First-principles data

Q: What does r2SCANh give for YAl$_{7}$Te$_{16}$O$_{44}$ (No. 1)?
A: The net magnetic moment is 0.00 μB per formula unit.

Q: What does DFT-r2SCAN give for TlTa(BO$_{3}$)$_{2}$ (No. 167)?
A: The M$_{tot}$ per f.u. is 0.00 Bohr magnetons.

Q: What does WC give for Cs$_{2}$Fe$_{4}$Sb$_{3}$P (No. 38) (remark: another spin order may be lower)?
A: The magnetic moment per formula unit is 3.62 μB.

Task: estimate the r2SCAN+rVV10 result for Sr$_{2}$CoH$_{6}$I (No. 166).
Answer: magnetic moment 0.00 μB/formula unit

Q: What does r2SCAN+rVV10 give for NaCu$_{2}$S$_{2}$ (No. 84)?
A: The net moment is 0.00 μB/formula unit.

Q: What does r2SCAN+rVV10 give for IrPdCo$_{2}$Si$_{2}$ (No. 99) (remark: another spin order may be lower)?
A: The total spin moment is 2.27 μB/formula unit.

Task: estimate the r2SCAN+rVV10 result for HgPaF$_{7}$ (No. 11).
Answer: total magnetic moment 0.00 μB per formula unit

Q: What does DFT-r2SCAN give for Zr$_{2}$B$_{3}$ (No. 63)?
A: The magnetic moment per formula unit is 0.00 μB.

Q: What does DFT-r2SCAN give for La$_{3}$ThPO$_{5}$ (No. 156)?
A: The magnetic moment is 0.00 μB per formula unit.

Task: estimate the DFT-r2SCAN result for Ni$_{5}$Ir$_{4}$ (No. 139).
Answer: magnetic moment 5.02 μB/formula unit

Task: estimate the DFT-r2SCAN result for InSi6 (Cmcm).
Answer: total magnetic moment 0.00 μB/formula unit

Task: estimate the DFT-PBEsol result for Fe2Pt7 (P-62m) (remark: another spin order may be lower).
Answer: total magnetic moment per formula unit 8.54 μB

Task: estimate the r2SCAN+rVV10 result for K2SrCu2Ge2Se6 (C2).
Answer: magnetic moment 0.00 μB per formula unit

Q: What does r2SCAN+rVV10 give for Ba$_{4}$CuZn (No. 123)?
A: The total magnetic moment is 0.71 μB per formula unit.

Q: What does DFT-PBE give for Heusler Fe$_{2}$MnSi (remark: in its own antiferromagnetic order)?
A: The magnetic moment is 0.00 μB/formula unit.

Task: estimate the DFT-PBEsol result for RhCo$_{2}$Ni (No. 99) (remark: another spin order may be lower).
Answer: total spin moment per formula unit 4.50 μB

Q: What does r2SCANh give for LaGaN2 (I-42d)?
A: The net moment is 0.00 μB/formula unit.

Q: What does DFT-r2SCAN give for K2NiF4-type Sr$_{2}$RuO$_{4}$ (remark: the magnetic order is undecided)?
A: The total spin moment per formula unit is 2.00 μB.

Task: estimate the BEEF-vdW result for VS$_{3}$ (No. 2).
Answer: magnetic moment per formula unit 0.00 μB

Task: estimate the optB86b-vdW result for Fe$_{4}$Ir$_{2}$GaSi (No. 115).
Answer: net moment per formula unit 9.54 μB

Task: estimate the DFT-PBEsol result for Li$_{12}$MgZn$_{12}$In$_{4}$Ge$_{16}$ (No. 217).
Answer: total magnetic moment 0.00 μB/formula unit

Task: estimate the DFT-r2SCAN result for Ba2ZnO3 (C2/c).
Answer: total magnetic moment per formula unit 0.00 μB

Q: What does DFT-r2SCAN give for Sc$_{4}$In$_{3}$Pb (No. 229)?
A: The magnetic moment per formula unit is 0.00 μB.

Q: What does DFT-r2SCAN give for NiIn$_{2}$S$_{4}$ thiospinel (remark: another spin order may be lower)?
A: The M$_{tot}$ per f.u. is 2.00 Bohr magnetons.

Q: What does r2SCAN+rVV10 give for LaAcO2Te (P3m1)?
A: The magnetic moment is 0.00 μB per formula unit.

Task: estimate the DFT-r2SCAN result for Li$_{2}$PtSb (No. 129).
Answer: net moment per formula unit 0.00 μB

Task: estimate the DFT-r2SCAN result for Ba$_{2}$Ca(BO$_{3}$)$_{2}$ (No. 12).
Answer: total spin moment 0.00 μB/formula unit

Task: estimate the DFT-PBE result for Ti$_{9}$Sn$_{2}$B$_{2}$S$_{6}$ (No. 187).
Answer: magnetic moment 0.00 μB/formula unit

Q: What does DFT-r2SCAN give for LiYAu$_{2}$P$_{2}$ (No. 164)?
A: The total spin moment per formula unit is 0.00 μB.

Q: What does r2SCAN+rVV10 give for BiAs (R3)?
A: The magnetic moment is 0.00 μB per formula unit.

Q: What does r2SCAN+rVV10 give for CeNCl (No. 129)?
A: The net magnetic moment is 0.00 μB/formula unit.

Q: What does r2SCAN+rVV10 give for K$_{3}$Be$_{2}$Cl$_{8}$ (No. 166)?
A: The magnetic moment is 0.99 μB/formula unit.